Calculated properties

Task: estimate the r2SCAN result for a (010)-oriented SmAlGe₂O₇ surface (#14).
Answer: surface energy 1.2 J/m²

Q: What does HSE06 give for Co₄AgRu₅ (#123)?
A: The theoretical band gap is 0.0 eV.

Task: estimate the r2SCAN result for InGaAlN₃ (#156).
Answer: volume 12 Å³ per atom

Q: What does r²SCAN+rVV10 give for C₂₆H₂₄MnN₆O₂S₂ (#2)?
A: The electron mass (at 5° from [1−10]) is 2.5 m_e and the electron mass (at 19° from [110]) is 8.5 m_e.

Task: estimate the r2SCAN result for K2Cu2NpS4 (C2/m).
Answer: theoretical band gap 0.5 eV

Task: estimate the r²SCAN+U result for Ba₂Fe₂AlF₁₁ (#145).
Answer: other spins edge below the valence band top 0.05 eV and other spins edge above the conduction band bottom 0.05 eV

Task: estimate the r2SCAN result for Pt5CdSb (P4/mmm).
Answer: states at Fermi level with spin-orbit coupling 0.40 per eV per atom

Q: What does r²SCAN+rVV10 give for SnIrS₃ (#11)?
A: The band centre from the Fermi level (filled shells, S 3p) is -4.06 eV.

Q: What does r²SCAN+rVV10 give for cubic CsF (100) on hexagonal InN (11-20)?
A: The work of separation is 0.868 J/m², the shortest distance across is 2.31 Å and the interface dipole is -3.20 eV.

Task: estimate the HLE17 result for Pb₄SSe₂Te (#123).
Answer: hole mass (harmonic mean over directions) 0.202 m_e

Task: estimate the rVV10 result for Zr₃TiP₂S₄ (#6).
Answer: bulk modulus 53 GPa

Task: estimate the r2SCAN result for a (101)-oriented Dy₂Ir₂Sn surface (#15).
Answer: work function 3.8 eV

Q: What does r²SCAN+U+rVV10 give for KSrVCl₆ (#163)?
A: The magnetic moment is 0.2 μB per atom.

Q: What does r2SCAN give for Li2CoSnS4 (Pc)?
A: The largest spin moment within a sphere is 2.37 μB and the best other order less best altermagnet is -1.3 meV per magnetic atom.

Q: What does r2SCAN give for V6InSb (Pm-3)?
A: The nearest neighbours (V–V) is 2.49 Å, the nearest neighbours (V–Sb) is 2.80 Å and the nearest neighbours (V–In) is 2.81 Å.

Q: What does r²SCAN+rVV10 give for Cs₃Tl₃CaCl₈ (#166)?
A: The volume is 38 Å³ per atom.